First-principles data

According to LDA, CuGa3P2Se2 (space group P-4m2) has an E$_{form}$ of -0.42 eV per atom.